First-principles data

formula; symmetry; functional; remark; result
Li3Hg5Bi; P-62m; GGA-PBEsol; -; volume of the unit cell (9 atoms) 190.3 Å³
InSnTe; P4/nmm; r²SCAN+rVV10; -; "cell volume 179.1 Å³; number of atoms in the cell 6"
CaIn3; Fm-3m; MS-B86bl; -; unit-cell volume (Z = 4) 438.7 Å³
In2AlSb3; I4/mmm; r²SCAN; -; unit cell volume (Z = 2) 320.0 Å³
Li2NbBiO6; R3; GGA-PBEsol; -; "volume of the unit cell (hexagonal axes, Z = 6) 713.9 Å³; volume per atom 11.90 Å³"
Sr2Au; Cmce; GGA-PBEsol; -; unit cell volume (Z = 4) 487.2 Å³
magnesium bromide; P-3m1; revTPSS; it relaxed far from the starting structure; volume of the unit cell (Z = 1) 101.8 Å³
KAuCl2; P63/mmc; AM05; -; "unit cell volume (Z = 2) 319.1 Å³; volume per atom 39.89 Å³"
Al12O17; P63mc; r²SCAN; -; "unit cell volume 621.2 Å³; number of formula units Z 2"
LiAgBi; P-6m2; GGA-PBEsol; -; "conventional cell volume (3 atoms) 67.11 Å³; volume per atom 22.37 Å³"
LiPdAl2; Fm-3m; HSE; -; conventional cell volume (Z = 4) 222.6 Å³
Be2SSe; P-4m2; r²SCAN; -; "unit-cell volume 63.26 Å³; number of formula units Z 1; volume per atom 15.82 Å³"